Calculated properties

H interstitial at the Sc3Si5(11-20)/Si(001) interface, 1.12×10¹⁴/cm² by DFT (r2SCAN) (remark: an idealized interface; this method failed its lab check) -> relative energy of an interstitial in bulk silicon (main interface site as zero) 1.64 eV, interstitial site energy at the interface, referenced to the main interface site 0.00 eV, ΔE(X_Si, interface) vs. main interface site 0.17 eV, interstitial energy in the Sc3Si5 interior with respect to the main interface site 0.08 eV
Si0.75Ge0.25/Si(110) interface containing Cl interstitials, 1.19×10¹⁴/cm² by DFT (r2SCAN) (remark: the alloy is an ordered stand-in) -> relative energy of an interstitial in bulk silicon (main interface site as zero) 0.10 eV, interstitial site energy at the interface, referenced to the main interface site 0.00 eV, interstitial energy in the Si0.75Ge0.25 interior with respect to the main interface site 0.02 eV
N in place of Si at the interface of MoSi2(110) on Si(001), 1.12×10¹⁴ per cm² by hybrid DFT (HSE06) (remark: another sort of site lies lower; an idealized interface; the same calculation in r2SCAN failed its lab check) -> relative energy (Si site in the 3rd Si atomic layer vs. main interface site) 0.34 eV, interstitial site energy at the interface, referenced to the main interface site -0.51 eV, site energy w.r.t. the main interface site (substituting for Si, 1st MoSi2 atomic layer) 0.00 eV, energy for Si-site substitution in the MoSi2 interior with respect to the main interfacial site 3.85 eV
(010)-oriented TiSi contact on (110)-oriented silicon, with phosphorus substituted for silicon at the interface, 1.59×10¹⁴/cm² by DFT (r2SCAN) (remark: the contact is strongly strained; an idealized interface; this method failed its lab check) -> energy for Si-site substitution in the TiSi interior with respect to the main interfacial site 0.12 eV
Be substituting for Ga or In at the In0.25Ga0.75As/GaAs(001) interface, 1.56×10¹⁴/cm² by DFT (r2SCAN) -> energy for Ga-site substitution in the GaAs interior with respect to the main interfacial site 0.09 eV, energy at the Ga site in the seventh atomic layer of GaAs relative to the main interface site 0.08 eV, energy difference (Ga site in the 3rd atomic plane of GaAs minus main interface site) 0.05 eV, site energy w.r.t. the main interface site (substituting for Ga, 1st GaAs atomic layer) 0.04 eV, dopant energy on the Ga lattice site in the second In0.25Ga0.75As atomic layer from the interface, relative to the primary interface site 0.00 eV, energy for In-site substitution in the In0.25Ga0.75As interior with respect to the main interfacial site 0.02 eV